Calculations on Sr16AuZr7O32 (P-1, no. 2) with DFT-r2SCAN yield a calculated V(dE_g/dV) of -0.12 eV and a dE_g/dP of 1.0 meV per GPa.